We ran r2SCAN+D3(BJ)-ATM on SnSiO4 (space group Pmmm) and found that its unit cell volume is 119.9 Å³ and its number of atoms in the cell is 12.
When trigonal GeSSe (space group P3m1) is calculated with r2SCAN+D3(BJ), the volume of the unit cell (3 atoms) is 63.73 Å³.
We ran DFT-PBEsol on tetragonal NbZrPb2O6 (space group P4/mmm) and found that its conventional cell volume (10 atoms) is 137.0 Å³ and its volume per atom is 13.70 Å³.
When orthorhombic silver monoxide (AgO) (space group Cccm) is calculated with DFT (r2SCAN), the unit cell volume (Z = 8) is 211.0 Å³.